DFT results

Q: What does r2SCAN give for Zr₄Au₃In (P4/mmm)?
A: The nearest-neighbour Zr–Au distance is 2.99 Å and the nearest-neighbour Zr–In distance is 3.07 Å.

Q: What does r2SCAN give for BaSr₂TeO₆ (P2₁/c)?
A: The energy above hull (E_hull) is 78 meV atom⁻¹, the cohesive energy Ec is 4.98 eV atom⁻¹, the ρ is 5.60 g/cm^3 and the ΔEf with SOC is -2.475 eV atom⁻¹.

Q: What does r²SCAN+U shifted to the HSE06 gap give for MgCoP₂O₇ (magnesium cobalt diphosphate) (P1̄)?
A: The E_onset (direct absorption, α = 1/μm) is 4.88 eV, the computed absorption onset energy minus bandgap is 0.03 eV, the E_onset (direct absorption, α = 10/μm) is 7.09 eV, the α at 589 nm (direct transitions only) is 0.00 per μm and the theoretical maximum power conversion efficiency of a 0.5 μm thick solar cell from direct absorption is 0.0 %.

Q: What does r²SCAN+rVV10 with HSE06 band edges give for the P6₃/mmc Hf₃Al₃C₅(0001)/P6̄m2 GaSe(0001) interface (remark: this method failed a lab check: a barrier's change between two metals on one substrate)?
A: The ΦBn is 0.583 eV and the ΦBp is 1.20 eV.

Q: What does PET-OMAD-S+D3(BJ) (machine-learned potential) give for CaMgAsCl (R3̄m)?
A: The frequency of the lowest Γ-point optical mode (negative values denote imaginary frequencies) is 82.51 cm⁻¹.

Task: estimate the r2SCAN result for Ca₂US₄ (Pbam).
Answer: saturation magnetisation μ_0M_s 0.14 T

Task: estimate the r²SCAN+rVV10 result for R3̄m B₆O(011̄2) deposited on P4₂/nmc ZrO₂(100).
Answer: work per unit area to separate the interface into two free surfaces 2.74 J/m2, smallest cross-interface atomic separation 1.44 Å and interfacial dipole energy 1.98 eV

Q: What does r2SCAN give for Y₄Cu₂In₅ (P2/m)?
A: The elastic constant C11 is 109 GPa, the elastic constant C12 is 49.0 GPa, the elastic constant C13 is 48.7 GPa, the elastic constant C22 is 77.0 GPa, the elastic constant C23 is 54.9 GPa and the elastic constant C33 is 112 GPa.

Q: What does r²SCAN+rVV10 and r²SCAN give for ordered AlSb₀.₅P₀.₅ (P4̄m2)?
A: The hole Fröhlich coupling constant is 0.205, the binding energy of the hole polaron is 11 meV, the polaron mass for holes is 0.35 m₀ and the average ħω_LO is 52 meV.

Q: What does r2SCAN give for Y8P4S3 (C2/m)?
A: The real part of the dielectric function at 633 nm is 0.08 and the imaginary part of the dielectric function at 633 nm is 4.0.

Q: What does r2SCAN give for PbInIO6 (P312)?
A: The energy above hull (E_hull) is 0.0 meV atom⁻¹, the cohesive energy Ec is 3.61 eV atom⁻¹, the ρ is 6.72 g/cm^3 and the ΔEf with SOC is -0.949 eV atom⁻¹.

Q: What does r²SCAN+U give for MgNi₂F₆ (P3̄1m)?
A: The ρ is 4.35 g/cm^3 and the energy above the convex hull of competing phases is 28 meV atom⁻¹.

Q: What does TM give for the Au_Pt defect (site 2 of 2) in Pt₃CuAl₈ (C2/m) (site fraction 1/9)?
A: The DOS within ~0.4 eV of EF is 0.366 states/eV per atom.

Q: What does r2SCAN give for Pa2AlC2 (Pnma)?
A: The V/N is 16.4 A^3/atom.

Task: estimate the r2SCAN result for Zr₂Co₂Ir (Immm).
Answer: bulk modulus B0 182 GPa

Q: What does r2SCAN give for La3Y3Hg3Mg2Al (Imm2)?
A: The formation enthalpy is -0.39 eV atom⁻¹.